Computed values

Formula	Space group	Functional	Result
Ti3Ru	Pm-3n, no. 223	DFT (r2SCAN)	unit cell volume 125.3 Å³; number of atoms in the cell 8
α-aluminium oxide	-	hybrid DFT (HSE06)	unit cell volume (hexagonal axes, Z = 6) 253.8 Å³
V4AuSnC2	P-6m2	r2SCAN+SOC	unit cell volume (Z = 1) 102.6 Å³
LiAgB2Ge2	P-3m1, no. 164	PET-OMat-S (machine-learned potential)	unit cell volume (6 atoms) 88.50 Å³